Calculated properties

According to DFT-r2SCAN, SnCo2Fe [P4/mmm, #123] (-1.6% (001) biaxial strain) has a density of states within about 0.2 eV of the Fermi level of 0.276 states/eV per atom, a mean Fermi velocity of 6.049 10⁵ m/s, a spin polarisation near the Fermi level of 7.16 %, a largest spin moment on one atom of 3.135 μB, an energy relative to the unstrained cell of 5.391 meV/atom and a mean in-plane stress, positive in tension of -3.832 GPa.

At the r2SCAN with HSE06 band edges level, the VB/AlGaAs2(001) interface (remark: this method failed its lab check) shows an electron barrier of 0.94 eV and a hole barrier of 0.80 eV.

According to r2SCAN+rVV10, Cs2Pd3S4 [P63/mmc] has an energy above hull of 10 meV/atom, a cohesive energy of 3.91 eV/atom and a density of 4.84 g/cm³. In the lab, Cs2Pd3S4 (C2/m) shows a density of 5.07 g/cm³ (X-ray).

According to r2SCAN+rVV10 shifted to the HSE06 gap, K2CdZnAs2 [Ibam] has a refractive index at 589 nm (along a) of 3.43, a refractive index at 589 nm (along b) of 3.23 and a refractive index at 589 nm (along c) of 3.41.

According to DFT-r2SCAN, W2AcRbO8 [C2/m, #12] has an energy above hull of 0.0 meV/atom, a cohesive energy of 6.36 eV/atom, a density of 7.26 g/cm³ and a formation energy with spin-orbit coupling of -2.768 eV/atom.

At the DFT-r2SCAN level, Ru5Zr2GeB2 [P4/mbm, #127] shows a resistivity times mean free path along worst axis of 35.4 ×10⁻¹⁶ Ω m².

According to DFT-r2SCAN, Sc3SiSe2 [Immm, #71] has an elastic constant (C11) of 150 GPa, an elastic constant (C12) of 29.9 GPa, an elastic constant (C13) of 63.2 GPa, an elastic constant (C22) of 208 GPa, an elastic constant (C23) of 31.8 GPa and an elastic constant (C33) of 147 GPa.

According to PET-OMat-S (machine-learned potential), Co3Si [Pmmn, #59] has an energy relative to the P63/mmc structure of -14.42 meV/atom.

According to r2SCAN+rVV10, the (010) surface of Sc7Co2S2 [Imm2] (13.5 Å film) has a density of states within about 0.2 eV of the Fermi level of 0.868 states/eV per atom.

According to DFT-r2SCAN, TaGaBa4O8 [Cmmm, #65] has a bulk modulus of 107 GPa.

At the r2SCAN+rVV10 level, BI3 [P63/m, #176] shows a shear modulus of 5.7 GPa, a Young's modulus of 13.8 GPa, a Poisson ratio of 0.22, a density of 4.28 g/cm³, a hydrostatic bulk modulus of 8.1 GPa and a universal anisotropy index of 0.51. As measured, it has a density of 3.96 g/cm³ (298 K).

According to r2SCAN+U+rVV10, CoAuF6 [P-1] (at 300 K) has a frequency below which heat is carried (50%) of 43 cm-1 and a frequency below which heat is carried (90%) of 160 cm-1.

According to DFT-r2SCAN, HfTiN [P3m1] has an electrons per atom (filled shells, Hf 5d) of 2.7, a band centre from the Fermi level (filled shells, Hf 5d) of -2.26 eV, an electrons per atom (filled shells, Ti 3d) of 2.7, a band centre from the Fermi level (filled shells, Ti 3d) of -1.86 eV, an electrons per atom (filled shells, N 2p) of 4.1 and a band centre from the Fermi level (filled shells, N 2p) of -5.22 eV.

At the DFT-r2SCAN level, Mo2Hf4C3As3 [C2/c, #15] shows a states at the Fermi level of 0.27 per eV per atom.

According to optB86b-vdW, CdHg3O4 [Pm] (-2% biaxial strain in the (010) plane) has a volume of 15.4 Å³ per atom.

At the r2SCAN+rVV10 level, GaIn2Zn2As3Te2 [C2, #5] shows a volume of 27.0 Å³ per atom.

According to r2SCAN + spin-orbit coupling, holes in Zn3InAlSe6 [R3] has a highest power factor over relaxation time (300 K) of 5.3 ×10¹⁰ W/(m K² s), a highest power factor over relaxation time (600 K) of 17 ×10¹⁰ W/(m K² s) and a highest power factor over relaxation time (900 K) of 30 ×10¹⁰ W/(m K² s).

According to BLYP, Ti4CdCu3O12 [Im-3, #204] has an electronic permittivity of 10.8.

At the DFT-r2SCAN level, Ag2CsAsO4 [I-42m, #121] shows an electron density of states mass of 0.32 m_e, an effective density of conduction states at 300 K of 4.6e+18 per cm³, a distance to the next conduction band of 4.01 eV, a hole mass of 1.7 m_e, a hole density of states mass of 1.7 m_e and an effective density of valence states at 300 K of 5.5e+19 per cm³.

At the DFT-r2SCAN level, K2ScInO4 [P2/m] shows a static dielectric constant of 13.3.

At the r2SCAN+rVV10 level, grumiplucite (HgBi2S4) shows a bulk over shear modulus of 2.47, a longitudinal sound speed of 2.83 km/s, a transverse sound speed of 1.45 km/s, a mean sound speed of 1.63 km/s, a Debye temperature of 165 K and a minimum lattice thermal conductivity of 0.37 W/(m K).

At the DFT-HSE06 level, a (110)-oriented slab of LaMg8 (thickness ≈ 14 Å, indexed as {100} in the underlying cubic cell, Cd substituted for the outermost Mg) shows a work function of 3.66 eV.

According to DFT-r2SCAN, Co2S3 [P-31c, #163] has a states at the Fermi level per eV per atom of its element (Co 3d) of 0.35 and a states at the Fermi level per eV per atom of its element (S 3p) of 0.26.

At the DFT-r2SCAN level, Al4IrRh2La [R-3m, #166] shows a plasma frequency of 4.02 eV, a rms Fermi velocity of 5.59 ×10⁵ m/s, a resistivity times mean free path of 18.6 ×10⁻¹⁶ Ω m², a lowest plasma frequency of 1.97 eV, a highest plasma frequency of 4.73 eV and a resistivity times mean free path along best axis of 13.7 ×10⁻¹⁶ Ω m².

According to r2SCAN+rVV10, Ge2Se5 [C2/c, #15] (spin polarisation off) has a density of 4.12 g/cm³ and a cohesive energy of 3.29 eV/atom.

At the DFT-r2SCAN level, Ag6RaSe4 [I4/mmm, #139] shows a field gradient Vzz (Ra) of -1.07 ×10²¹ V/m² and a field gradient's asymmetry (Ra) of 0.00.

According to DFT-r2SCAN, Cr2GaRbO8 [C2/m, #12] has a distance to the next valence band of 0.19 eV.

According to DFT-r2SCAN, AlWCo2 [P4/mmm, #123] (remark: The state that began with all its spins parallel has lost its moments, and lies 62 meV per spin above this order in r2SCAN, which is far less than parallel spins do in the model. So its spins don't follow the model, and none of these values can be relied on) has a mean spins with what they induce (Co) of 1 μB.

At the r2SCAN with HSE06 band edges level, Be_{i} in Be4Te3Se [P-4m2, #115] (growth conditions most conducive to defect formation) (remark: further charges may be stable) shows a formation energy with Fermi level at valence band top (charge +2) of 0.90 eV, a formation energy with Fermi level at valence band top (charge +1) of 2.25 eV and a formation energy with Fermi level at valence band top (charge 0) of 4.14 eV.

At the AM05 level, Ag2W2NbTa3 [Pmm2, #25] (pressurized to 6 GPa) shows a calculated band gap of 0.00 eV.

According to r2SCAN+U, MnBO3 [C2/c, #15] (temp. 300 K) has a lattice thermal conductivity of 16 W/(m K), an isotopically pure lattice thermal conductivity of 16 W/(m K), a lattice thermal conductivity in 100 nm grains of 11 W/(m K), a lattice thermal diffusivity of 5.5 mm²/s, an isochoric heat capacity of 2.81 MJ/(m³ K) and a heat capacity weighted anharmonic linewidth percent of frequency of 0.96.

At the DFT-r2SCAN level, LiSr2TaN3F [Pbca] shows a field gradient Vzz (Li) of -0.21 ×10²¹ V/m², a field gradient's asymmetry (Li) of 0.50, a quadrupole coupling size (Li) of 0.204 MHz, a highest NQR line (Li) of 0.106 MHz, a field gradient Vzz (Ta) of -22.4 ×10²¹ V/m² and a field gradient's asymmetry (Ta) of 0.41.